First-principles data

Task: estimate the GGA-PBEsol result for cubic CoTi (Pm-3m, no. 221).
Answer: volume of the conventional unit cell (2 atoms) 25.33 Å³

Task: estimate the r2SCAN meta-GGA result for orthorhombic MoV2TiN2 (Imm2, no. 44).
Answer: unit cell volume 134.6 Å³ and number of atoms in the cell 12

Q: What does SevenNet-0 (machine-learned potential) give for tetragonal CuLiSrO2 (P-4m2, no. 115)?
A: The unit cell volume is 291.4 Å³ and the number of formula units Z is 4.

Task: estimate the PBEsol+D3 result for rocksalt CaS.
Answer: unit cell volume 175.9 Å³, number of formula units Z 4 and volume per atom 21.99 Å³

Task: estimate the GGA-PBEsol result for monoclinic TaLi2NaSSe3 (Cm, no. 8).
Answer: unit cell volume 534.7 Å³ and number of atoms in the cell 16

Task: estimate the AM05 result for cubic ZnS.
Answer: unit cell volume 154.3 Å³ and number of formula units Z 4

Task: estimate the r2SCAN meta-GGA result for rhombohedral NiCo4 (R-3m, no. 166).
Answer: unit cell volume (hexagonal axes, 15 atoms) 164.6 Å³

Task: estimate the r²SCAN+rVV10 result for Pd6Ge2Te (Pnma).
Answer: unit-cell volume (Z = 4) 583.6 Å³

Task: estimate the GGA-PBEsol result for orthorhombic KRb2As (Cmcm, no. 63).
Answer: volume of the unit cell 635.0 Å³ and number of atoms in the cell 16

Task: estimate the EAM (force field) result for body-centered cubic Ag.
Answer: unit cell volume 35.34 Å³ and number of atoms in the cell 2

Q: What does r2SCAN meta-GGA give for tetragonal Pd4MgBa2As3 (P-4m2, no. 115)?
A: The cell volume (10 atoms) is 212.2 Å³ and the volume per atom is 21.22 Å³.

Q: What does PET-OMat-S (machine-learned potential) give for orthorhombic ZrGe (Cmcm, no. 63)?
A: The volume of the conventional unit cell is 172.6 Å³ and the number of atoms in the cell is 8.